When Lu2O2IBr (space group R-3m, no. 166) is calculated with rev-vdW-DF2, the cell volume (hexagonal axes, 36 atoms) is 761.0 Å³ and the volume per atom is 21.14 Å³.
We ran r²SCAN on TbPS4 (terbium orthothiophosphate) (space group I41/acd, no. 142) and found that its cell volume (96 atoms) is 2209 Å³.
When TaN (tantalum(III) nitride) (space group R-3m, no. 166) is calculated with r²SCAN, the cell volume (hexagonal axes, Z = 15) is 322.2 Å³.
When HfTa3In8 (space group I4/mmm) is calculated with r²SCAN, the cell volume is 524.2 Å³ and the number of atoms in the cell is 24.